Calculated properties

## Co2WSi2 (space group I4/mmm), (100) surface, 3.5 Å film
DFT (PBEsol) results
net moment: 0.31 μB/atom

## potassium chromium hydride K3CrH6 (space group Fm-3m, No. 225), (1 1 0) surface plane, 8.9 Å thick layer
BLYP results
net moment: 0.30 μB/atom

## Ba2Ge2BN (space group Ama2)
r2SCAN+rVV10 results
net moment: 0.00 μB/atom

## lanthanum hydride LaH2 (space group Pnma, No. 62)
r2SCAN meta-GGA results
net moment: 0.00 μB/atom

## Pa8TiS17 (space group C2/m)
r2SCAN meta-GGA results
net moment: 0.38 μB/atom

## intermetallic V3Mo3Ni2 (space group R32, No. 155)
r2SCAN meta-GGA results
net moment: 0.30 μB/atom

## TcI2F2 (space group Immm, No. 71)
r2SCAN+rVV10 results
net moment: 0.00 μB/atom

## rubidium sodium osmium oxide RbNaOs2O8 (space group C2/m, No. 12)
r2SCAN meta-GGA results
net moment: 0.00 μB/atom

## lithium bismuth sulfide LiBi3S5 (space group P-1, No. 2)
r2SCAN+rVV10 results
net moment: 0.00 μB/atom

## intermetallic Sc6FeCo (space group I4/mmm, No. 139)
r2SCAN meta-GGA results
net moment: 0.39 μB/atom

## strontium titanium fluoride SrTiF6 (space group P2/c, No. 13)
r2SCAN meta-GGA results
net moment: 0.00 μB/atom

## thallium zinc chloride Tl6ZnCl8 (space group Fm-3m, No. 225)
HSE06 hybrid DFT results
net moment: 0.00 μB/atom

## Tl2PaSb2S6 (space group C2/m)
r2SCAN+rVV10 results
net moment: 0.09 μB/atom

## Ca2CoCuO4 (space group Immm), Immm order with 50% unlike pairs
r2SCAN meta-GGA results
remark: doubtful
net moment: 0.38 μB/atom

## LaCo2B2C (space group I4/mmm)
r2SCAN meta-GGA results
net moment: 0.00 μB/atom